Computed values

Sn₃AsO₄F₃ [R3] by SevenNet-l3i5 (machine-learned potential) → unit cell volume (hexagonal axes, Z = 3) 665.5 Å³, volume per atom 20.17 Å³
SrHg2In2 [I4/mmm] by r2SCAN → unit cell volume (Z = 2) 272.7 Å³